Simulation summary

With PBE, we obtain for orthorhombic AgZr2 (Cmmm, no. 65) a cell volume (12 atoms) of 250.5 Å³.
Calculations on hexagonal Zn3ErP3 (P63/mmc, no. 194) with r2SCAN yield a cell volume (Z = 2) of 267.1 Å³.
Calculations on Mg5Zn3O8 (Pm) with SevenNet-0 (machine-learned potential) yield a cell volume of 197.4 Å³ and a number of atoms in the cell of 16.
Calculations on tetragonal AlZn3 (I4/mmm, no. 139) with PBEsol yield a cell volume (8 atoms) of 118.1 Å³.